DFT results

## MnCoGe (P3m1), dilute Ga impurity
r²SCAN results
remark: it replaces Ge
enthalpy of dissolution per solute atom at saturation: 0.07 eV
relaxation volume ΔV_rel: 0.4 Å³ per solute atom

## Cu3Ag (P4/mmm), dilute La impurity
r²SCAN results
remark: it replaces Ag
enthalpy of dissolution per solute atom at saturation: 2.07 eV
relaxation volume ΔV_rel: 17.9 Å³ per solute atom

## Nb4Ni2N (Fd-3m), dilute O dopant on a N site
r²SCAN results
enthalpy of dissolution per solute atom at saturation: -0.20 eV
relaxation volume ΔV_rel: -0.1 Å³ per solute atom

## TaRhGe (Pnma), dilute Sn solute
r²SCAN results
remark: it replaces Ge
enthalpy of dissolution per solute atom at saturation: 1.37 eV
relaxation volume ΔV_rel: 7.6 Å³ per solute atom

## beta-NiAl, dilute Ti impurity
r²SCAN results
remark: it replaces Al
enthalpy of dissolution per solute atom at saturation: 0.19 eV
relaxation volume ΔV_rel: 3.5 Å³ per solute atom

## MnCoP (Pnma), dilute Cu impurity
r²SCAN results
remark: it replaces Co
enthalpy of dissolution per solute atom at saturation: 0.45 eV
relaxation volume ΔV_rel: 3.7 Å³ per solute atom

## lautite (CuAsS), dilute Si impurity
r²SCAN results
remark: it replaces As
enthalpy of dissolution per solute atom at saturation: 1.19 eV
relaxation volume ΔV_rel: -4.6 Å³ per solute atom